First-principles data

Within r2SCAN+rVV10, Bi₃InPd (C2/m, No. 12) is found to have a real part of the dielectric function at 633 nm of -13 and a dielectric loss factor ε″ at 633 nm wavelength of 33.
Pt₂W (Cmcm, No. 63) was studied in r²SCAN, where its real part of the dielectric function at 633 nm equals 19 and its dielectric loss factor ε″ at 633 nm wavelength equals 28.
Ge₅Si₂Y₄ (P2/m, No. 10) was studied in r²SCAN, where its real part of the dielectric function at 633 nm equals -5.4 and its dielectric loss factor ε″ at 633 nm wavelength equals 24.
SbSe₆Te₂ (C2/m, No. 12) was studied in r2SCAN+rVV10, where its real part of the dielectric function at 633 nm equals 24 and its dielectric loss factor ε″ at 633 nm wavelength equals 17.
Within r²SCAN, Ca3Ag2AuIn3 (P-62m) is found to have a real part of the dielectric function at 633 nm of -9.6 and a dielectric loss factor ε″ at 633 nm wavelength of 18.
RhSe₄ (P2₁/c, No. 14) was studied in r2SCAN+rVV10, where its real part of the dielectric function at 633 nm equals 14 and its dielectric loss factor ε″ at 633 nm wavelength equals 13.
RuW₈ (I4/mmm, No. 139) was studied in r²SCAN, where its real part of the dielectric function at 633 nm equals 1.2 and its dielectric loss factor ε″ at 633 nm wavelength equals 21.
C₅Ni₃Sr₄ (C2/m, No. 12) was studied in r²SCAN, where its real part of the dielectric function at 633 nm equals 5.7 and its dielectric loss factor ε″ at 633 nm wavelength equals 7.4.
Within r²SCAN, Al₄Ba₂Ge₃Si (P4̄m2, No. 115) is found to have a real part of the dielectric function at 633 nm of 7.9 and a dielectric loss factor ε″ at 633 nm wavelength of 17.
Within r²SCAN, Ga₄InPd (I4/mcm, No. 140) is found to have a real part of the dielectric function at 633 nm of -18 and a dielectric loss factor ε″ at 633 nm wavelength of 33.
Within r²SCAN, MnFeGe (P-62m) is found to have a real part of the dielectric function at 633 nm of 1.3 and a dielectric loss factor ε″ at 633 nm wavelength of 26.
Within r²SCAN, AgGa₃Pd₅ (P6₃/mcm, No. 193) is found to have a real part of the dielectric function at 633 nm of -6.7 and a dielectric loss factor ε″ at 633 nm wavelength of 12.
Al₂Zn (I4/mmm, No. 139) was studied in r²SCAN, where its real part of the dielectric function at 633 nm equals -26 and its dielectric loss factor ε″ at 633 nm wavelength equals 42.
Within r²SCAN, Sr2Cu2Al (C2/c) is found to have a real part of the dielectric function at 633 nm of -8.9 and a dielectric loss factor ε″ at 633 nm wavelength of 14.
Within r²SCAN, CoCuGe₂La (I4̄m2, No. 119) is found to have a real part of the dielectric function at 633 nm of 1.2 and a dielectric loss factor ε″ at 633 nm wavelength of 16.
Within r²SCAN, Ba₂PdPt₄Sb₃ (P4̄m2, No. 115) is found to have a real part of the dielectric function at 633 nm of 2.9 and a dielectric loss factor ε″ at 633 nm wavelength of 13.
Ni2SnSe3 (R-3m) was studied in r2SCAN+rVV10, where its real part of the dielectric function at 633 nm equals -3.8 and its dielectric loss factor ε″ at 633 nm wavelength equals 24.
Ag₅IrMg₆ (Immm, No. 71) was studied in r²SCAN, where its real part of the dielectric function at 633 nm equals -12 and its dielectric loss factor ε″ at 633 nm wavelength equals 12.
CaAg2Zn4 (I4/mmm) was studied in r²SCAN, where its real part of the dielectric function at 633 nm equals -5.2 and its dielectric loss factor ε″ at 633 nm wavelength equals 13.
Hf₃NZn (C2/m, No. 12) was studied in r²SCAN, where its real part of the dielectric function at 633 nm equals 5.9 and its dielectric loss factor ε″ at 633 nm wavelength equals 21.
B₂Ru₅SnY₂ (P4/mbm, No. 127) was studied in r²SCAN, where its real part of the dielectric function at 633 nm equals 2.3 and its dielectric loss factor ε″ at 633 nm wavelength equals 13.
Within r²SCAN, Cu₂Ge₃Sc₂ (Cmcm, No. 63) is found to have a real part of the dielectric function at 633 nm of 8.2 and a dielectric loss factor ε″ at 633 nm wavelength of 22.
PtSb₂Ti₆ (P6̄2m, No. 189) was studied in r²SCAN, where its real part of the dielectric function at 633 nm equals -2.1 and its dielectric loss factor ε″ at 633 nm wavelength equals 22.
Hf₂MgSc₃ (P4/mmm, No. 123) was studied in r²SCAN, where its real part of the dielectric function at 633 nm equals -2.7 and its dielectric loss factor ε″ at 633 nm wavelength equals 18.